First-principles data

| Formula | Symmetry | Functional | Result |
|---|---|---|---|
| MoAl5 | R-3c | DFT (r2SCAN) | volume of the conventional unit cell (hexagonal axes, Z = 6) 545.5 Å³ |
| rutile titanium dioxide | - | DFT-LDA | unit cell volume (Z = 2) 60.34 Å³ |
| Sr2YMnO5 | Pmma | r²SCAN+U | cell volume V 250.7 Å³; number of atoms in the cell 18 |
| NbMoN2 | P-6m2 | DFT (PBEsol) | unit cell volume (4 atoms) 40.46 Å³ |
| Sb4Te3SeBr4 | P3m1 | rVV10 | cell volume V (12 atoms) 397.5 Å³; volume per atom 33.13 Å³ |
| NaLuO2 | P6_3/mmc | DFT (r2SCAN) | unit cell volume 106.3 Å³; number of atoms in the cell 8 |
| Li4Zn4AsP3 | P-43m | DFT (PBEsol) | unit cell volume (12 atoms) 187.7 Å³ |
| MgZnCdSe2Te | P1 | DFT (PBEsol) | unit cell volume (12 atoms) 328.3 Å³ |
| Mg2Ge3O8 | P4332 | DFT (r2SCAN) | cell volume V 561.6 Å³; number of formula units Z 4 |
| K2PdClBr3 | Amm2 | hybrid DFT (HSE06) | unit cell volume (Z = 2) 475.8 Å³ |
| Zn5SeS4 | I-4 | hybrid DFT (HSE06) | unit cell volume 411.2 Å³; number of formula units Z 2; volume per atom 20.56 Å³ |
| LaSbOSe2 | P2_1/m | optB86b-vdW | unit cell volume (10 atoms) 243.7 Å³ |
| TiCoAl2 | P4/mmm | EAM (force field) | conventional cell volume (Z = 1) 61.37 Å³ |
| Sr2HfZrO6 | Amm2 | DFT (PBEsol) | volume of the unit cell 279.4 Å³; number of formula units Z 2; volume per atom 13.97 Å³ |
| vacancy-ordered double perovskite rubidium hexabromoplatinate | - | DFT (PBEsol) | unit-cell volume 1119 Å³; number of formula units Z 4 |
| Cu2S | Pn-3m | DFT-LDA | unit cell volume (6 atoms) 112.5 Å³ |
| GeClBr | Pmn2_1 | DFT-LDA | unit cell volume (Z = 2) 156.9 Å³; volume per atom 26.15 Å³ |
| Mg4CuS5 | I4/mmm | DFT (PBE) | unit cell volume 350.7 Å³; number of atoms in the cell 20 |
| Ti2MoWAg6Al6 | Fmmm | DFT (PBEsol) | unit cell volume 1018 Å³; number of formula units Z 4; volume per atom 15.90 Å³ |
| Ta11W3Pt2S2 | P4mm | r²SCAN+rVV10 | volume of the conventional unit cell (Z = 1) 303.7 Å³ |
| CdZn5STe5 | P3m1 | Stillinger-Weber (force field) | cell volume 330.9 Å³; number of formula units Z 1 |
| CaCu2O3 | Pmmn | DFT (r2SCAN) | unit-cell volume (Z = 2) 146.0 Å³; volume per atom 12.17 Å³ |
| Hf2TiO6 | Pbcn | r²SCAN+rVV10 | volume of the conventional unit cell (36 atoms) 406.8 Å³; volume per atom 11.30 Å³ |
| Ni5Pt3O12 | R3c | DFT (r2SCAN) | unit cell volume (hexagonal axes) 1205 Å³; number of formula units Z 6 |
| NbV4Si3 | I4/mcm | DFT (r2SCAN) | unit cell volume (32 atoms) 434.8 Å³ |
| Sr5Ni3Ga2O14 | C2 | DFT (r2SCAN) | cell volume V (48 atoms) 583.2 Å³ |
| Ce2FeCo3P4 | C222 | MACE-MPA-0 (machine-learned potential) | volume of the unit cell 284.1 Å³; number of atoms in the cell 20 |
| CoNiBe2 | F-43m | DFT (r2SCAN) | unit cell volume 150.7 Å³; number of formula units Z 4; volume per atom 9.420 Å³ |
| Cs2WO2Cl4 | Imm2 | PBE0 | cell volume 543.8 Å³; number of atoms in the cell 18 |
| Cu3Ge4As7 | C2 | DFT (r2SCAN) | cell volume V 602.8 Å³; number of atoms in the cell 28 |
| MgCd3Te4 | P-43m | SCAN | volume of the conventional unit cell 274.3 Å³; number of formula units Z 1 |
| Ni2Pd9InSe2 | P4/mmm | DFT (r2SCAN) | unit cell volume (Z = 1) 221.2 Å³ |